1. ErCoSi (Pnma): r2SCAN shear modulus 68 GPa, Young's modulus of elasticity 168 GPa
2. Be₂GeP₄Sn (I4̄): HSE06 average volume per atom 19 A^3/atom
3. Bi₂Sb₃ (Cm): r2SCAN+rVV10 elastic stiffness constant C11 93.3 GPa, elastic stiffness constant C12 26.0 GPa, elastic stiffness constant C13 23.5 GPa, elastic stiffness constant C22 93.1 GPa, elastic stiffness constant C23 23.9 GPa, elastic stiffness constant C33 38.1 GPa
4. La3Cu3Si (C2/m): r2SCAN average Bader volume per La atom 25.5 Å3, average Bader volume per Cu atom 22.2 Å3, average Bader volume per Si atom 23.5 Å3